Crystal & Symmetry & Case & Functional & Remark & Result \\
\hline
MoO$_{12}$Sc$_{6}$ & R-3, rhombohedral & substitutional Sn impurity at the Sc site (Sn$_{\mathrm{Sc}}$), substitution level 1/18 & HSE06 hybrid DFT & - & calculated widest band gap in the vicinity of the Fermi level 2.078 eV; calculated ε(lowest unoccupied) − ε(highest occupied) 1.743 eV; total spin magnetic moment of the cell 1 μB; max. atomic spin moment m$_{s}$ 0.594 μB \\
Li3PrBi2 & P-3m1 & - & HSE06 hybrid DFT & - & undoped electrical conductivity over relaxation time along the a axis at 300 K 1.9 ×10¹⁸ per Ω m s; undoped electrical conductivity over relaxation time along the a axis at 600 K 4.3 ×10¹⁸ per Ω m s; undoped electrical conductivity over relaxation time along the a axis at 900 K 7.9 ×10¹⁸ per Ω m s; intrinsic σ/τ along c at 300 K 5.4 ×10¹⁸ per Ω m s; intrinsic σ/τ along c at 600 K 10 ×10¹⁸ per Ω m s; intrinsic σ/τ along c at 900 K 16 ×10¹⁸ per Ω m s \\
AgLaSi$_{3}$Sr & Fmmm, orthorhombic & - & r2SCAN meta-GGA & - & second-order elastic constant C$_{44}$ 44.1 GPa; second-order elastic constant C$_{55}$ 58.0 GPa; second-order elastic constant C$_{66}$ 47.2 GPa \\
Mg$_{3}$O$_{7}$Zn$_{4}$ & R3m, rhombohedral & - & AM05 & - & harmonic mean of the directional hole effective masses 0.879 mₑ \\
ClO$_{3}$RbU & P2$_{1}$/m, monoclinic & - & r2SCAN meta-GGA & - & m$_{e}$* (DOS) 21 mₑ; effective DOS N$_{c}$ (T = 300 K) 2.4e+21 cm^-3; energy distance from the lowest conduction band to the next 0.00 eV; effective mass (holes) 5.3 mₑ; density-of-states mass m$_{d}$* for holes 5.7 mₑ; valence band effective density of states N$_{v}$ at 300 K 3.5e+20 cm^-3 \\
YRhGe & Cmcm & - & r2SCAN meta-GGA & - & Y 4d PDOS per atom integrated over occupied states 2.1; Y 4d-band center vs. E$_{F}$ (occupied states) -2.50 eV; Rh 4d PDOS per atom integrated over occupied states 8.4; Rh 4d-band center vs. E$_{F}$ (occupied states) -2.80 eV; Ge 4s PDOS per atom integrated over occupied states 1.3; Ge 4s-band center vs. E$_{F}$ (occupied states) -9.23 eV \\
Bi14O16(SeO4)5 & C2 & Bi vacancy, site 4c at 0.24 0 0.82 & HSE06 hybrid DFT & - & (3-/+) CTL above the VBM 1.69 eV; (3-/+) CTL below the CBM 2.17 eV \\
KLuO$_{2}$ & P6$_{3}$/mmc, hexagonal & keeping the KYO$_{2}$ lattice & r2SCAN+D3(BJ)-ATM & - & min. optical phonon freq. at Γ (imag. as negative) 39.06 cm-1; mean clamped-ion dielectric constant 3.410; directionally averaged long-wavelength refractive index 1.847; double refraction (n$_{e}$ − n$_{o}$) -0.151 \\
MoRuTi$_{2}$ & Fm-3m, cubic & - & r2SCAN meta-GGA & - & volume per atom 15.0 Å3/atom \\
La5SbTe5 & C2/m & - & r2SCAN+rVV10 & - & La 5d PDOS per atom integrated over occupied states 2.0; La 4f PDOS per atom integrated over occupied states 0.2; La 4f-band center vs. E$_{F}$ (occupied states) -2.38 eV; Sb 5s PDOS per atom integrated over occupied states 1.5; Sb 5s-band center vs. E$_{F}$ (occupied states) -9.34 eV; Sb 5p PDOS per atom integrated over occupied states 3.7 \\
amorphous Se$_{0.68}$Ge$_{0.16}$As$_{0.09}$P$_{0.07}$ & - & - & r2SCAN+rVV10 & a learned potential made the glass & high-frequency dielectric constant 6.95; static relative permittivity 10.1 \\
At$_{2}$HLu & P6$_{3}$/mmc, hexagonal & - & MGGAC & - & calculated lowest direct bandgap 3.568 eV \\
GeLa$_{2}$Pd & Amm2, orthorhombic & - & r2SCAN meta-GGA & - & reflectance (λ = 450 nm) 41 %; reflectance (λ = 550 nm) 47 %; reflectance (λ = 633 nm) 48 %; reflectance (λ = 650 nm) 49 % \\
Cr$_{2}$O$_{11}$P$_{3}$ & C2/c, monoclinic & - & r2SCAN+U & - & second-order elastic constant C$_{44}$ 89.6 GPa; second-order elastic constant C$_{55}$ 64.0 GPa; second-order elastic constant C$_{66}$ 43.2 GPa; second-order elastic constant C$_{15}$ -6.7 GPa; second-order elastic constant C$_{25}$ -8.2 GPa; second-order elastic constant C$_{35}$ -3.1 GPa \\
Pm-3m NiAl(110) on I-42d AgAlTe2(110) & - & - & r2SCAN+rVV10 & this method failed a lab check: work of separation & interface separation energy 1.21 J m⁻² \\
YNbSi & P4/nmm & - & r2SCAN meta-GGA & - & site-resolved magnetic moment (Y) 0.22 μB; site-resolved magnetic moment (Nb) 0.05 μB \\